Computed values

formula & space group & method & E_g (r2SCAN, no SOC) [eV] \\
\hline
SrMg2Sn2O7 & I4/mmm & r2SCAN & 2.39 \\
YAgS2 & R-3m & r2SCAN & 2.46 \\